Simulation summary

r²SCAN gives cubic CaICl [P2₁3] a total magnetization per formula unit of 0.00 Bohr magnetons.
r2SCAN+U predicts that clinopyroxene SrMnGe₂O₆ has a magnetic moment of 0.00 μB/formula unit.
r2SCAN+rVV10 gives 1T-NbS₂ a total magnetization per formula unit of 0.00 Bohr magnetons.
r2SCAN+U gives Cu5FeO8 [F-43m] a total moment μ_tot of 3.00 μB per formula unit.
HSEsol gives tetragonal Li₂Ba₃Te₂F₄ [I4/mmm] a total magnetic moment of 0.00 μB per formula unit.
r²SCAN predicts that Zn12ZrTi23O60 [Cm] has a magnetic moment of 0.00 μB/formula unit.
r²SCAN gives orthorhombic LaNbSn₂ [Cmcm] a magnetic moment of 0.23 μB/formula unit.
r2SCAN+rVV10 predicts that tetragonal BaGe₂Te₅ [I-42d] has a net magnetic moment of 0.00 μB/formula unit.
r²SCAN gives monoclinic CoBe₂Al₃ [C2/m] a magnetic moment of 0.00 μB per formula unit.
r²SCAN predicts that tetragonal HfTiCoIn [P4mm] has a magnetic moment of 1.42 μB/formula unit.
r²SCAN gives rhombohedral V₃Tc₃MnRu [R-3m] a net magnetic moment of 3.11 μB/formula unit.
DFT-LDA predicts that Cu2MnGaSe4 [I-4] has a net magnetic moment of 4.0 μB per formula unit.
GGA-PBE predicts that EuRh2Be2 [I4/mmm] has a magnetic moment of 0.00 μB per formula unit.
r²SCAN predicts that monoclinic Li₂PbMg₃O₆ [C2/m] has a magnetic moment of 0.00 μB per formula unit.
r2SCAN+rVV10 gives rhombohedral Ca₄Sn₃Te₇ [R-3m] a total spin moment per formula unit of 0.00 μB.
r²SCAN predicts that Zr5CoIn3 [P63/mcm] (remark: the magnetic order is undecided) has a magnetic moment per formula unit of 1.05 μB.
r²SCAN gives orthorhombic Th₂UAl₄ [Immm] a net magnetic moment of 1.18 μB/formula unit.
r²SCAN predicts that PtIn [P63/mmc] has a magnetic moment of 0.00 μB/formula unit.
r2SCANh predicts that rhombohedral Li₂MnWO₆ [R3] has a total spin moment of 0.00 μB/formula unit.
r2SCAN+rVV10 gives PdCl2 [C2/m] a total magnetization per formula unit of 0.00 Bohr magnetons.
r²SCAN predicts that orthorhombic KSrP [Pnma] has a magnetic moment of 0.00 μB/formula unit.
r²SCAN gives cubic TlLa₃O₆ [Ia-3] a total magnetic moment of 0.00 μB/formula unit.
r²SCAN predicts that orthorhombic TaNiRh [Ama2] has a net moment of 0.00 μB/formula unit.
OFR2 gives MoI2 [Cmce] a total spin moment of 0.00 μB/formula unit.
r²SCAN predicts that orthorhombic Y₃Tc [Pnma] has a total moment μ_tot of 0.00 μB per formula unit.
HSE gives orthorhombic Li₄MgSe₃ [Imm2] a total spin moment per formula unit of 0.00 μB.
r2SCAN+rVV10 predicts that HI [P-421c] has a net moment of 0.00 μB/formula unit.
GGA-PBEsol predicts that ilmenite-type MnNiO₃ (remark: not the ground state; doubtful) has a net moment of 5.0 μB/formula unit.
HSE predicts that tetragonal Cs₂MnHF₅ [I4mm] (remark: another spin order may be lower) has a total moment μ_tot of 3.00 μB per formula unit.
r²SCAN gives orthorhombic Mo₄N₃ [Imm2] a magnetic moment per formula unit of 0.00 μB.
HSE gives tetragonal NaMnAs [P4/nmm] a magnetic moment per formula unit of 0.00 μB.
r²SCAN predicts that monoclinic La₂O₂(O₂) [C2/m] has a net moment of 0.00 μB/formula unit.